[HSE03] GdIn (space group R-3m, No. 166) (remark: another spin order may be lower): total magnetic moment per formula unit = 7.28 μB
[HSE06] K2NaZn3P3 (space group P-6m2, No. 187): net moment per formula unit = 0.00 μB
[HSE06] Ca2OsBiO6 (space group R-3, No. 148) (remark: another spin order may be lower): magnetic moment = 3.0 μB/formula unit
[r2SCAN] WCrP (space group Pnma, No. 62): total magnetic moment per formula unit = 0.00 μB
[HSE06] cubic zinc(II) sulfide: magnetic moment = 0.00 μB/formula unit
[LDA] MoOsIrPt (space group P2/m, No. 10): total magnetic moment = 0.00 μB/formula unit
[r2SCAN] Sc2Co3Al (space group P6_3/mmc, No. 194): net magnetic moment = 3.68 μB/formula unit
[r2SCAN] bismuth oxysulfide (Bi2O2S) (space group Pnnm, No. 58): magnetic moment = 0.00 μB/formula unit
[r2SCAN] Zn3BN3 (space group P2_13, No. 198): total magnetic moment per formula unit = 0.00 μB
[r²SCAN+U] TiV2O6 (space group Cm): magnetic moment = 0.00 μB per formula unit
[PBEsol] Cr3S4-type tricobalt tetraselenide (remark: the magnetic order is undecided): total magnetic moment per formula unit = 0.33 μB
[r²SCAN+D3] bischofite (MgCl2·6H2O): total magnetic moment = 0.00 μB per formula unit